Simulation summary

* Ti₂MoGe₂Si₄ in No. 21: DFT-r2SCAN volume of the conventional unit cell 257.3 Å³, number of atoms in the cell 18
* Ni4B3 in C2/c: DFT-r2SCAN volume of the conventional unit cell 233.5 Å³, number of formula units Z 4, volume per atom 8.340 Å³